First-principles data

DFT-r2SCAN gives an interfacial As_Ge or As_Si defect in the Si0.5Ge0.5/Si(111) heterostructure (0.65×10¹⁴ cm⁻²) (remark: the alloy is an ordered stand-in) an E_seg (from bulk Si) of 0.01 eV and a segregation energy from bulk Si0.5Ge0.5 of -0.02 eV. DFT-r2SCAN gives Al substituting for Si at the interface between Ti3SiC2(0001) and 4H-SiC(0001) (0.76×10¹⁴ cm⁻²) (remark: the reference site may not be converged; an idealized interface; this method failed its lab check on Si and Ge) a segregation energy from bulk 4H-SiC of -0.46 eV and a segregation energy from bulk Ti3SiC2 of -0.24 eV. DFT-r2SCAN predicts that Sn in place of Ge or Si at the interface of PtSi(110) on Si0.5Ge0.5(111) (0.63×10¹⁴ per cm²) (remark: an idealized interface; this method failed its lab check) has a segregation energy from bulk Si0.5Ge0.5 of -0.45 eV and a segregation energy from bulk PtSi of -0.83 eV. DFT-HSE06 gives carbon substituted for arsenic at the interface of In0.25Ga0.75As grown on GaAs(001) (1.56×10¹⁴ cm⁻²) a segregation energy from bulk GaAs of -0.09 eV, a segregation energy from bulk In0.25Ga0.75As of 0.02 eV and an energy change on moving the impurity from the interior of GaAs to the interior of In0.25Ga0.75As of -0.11 eV.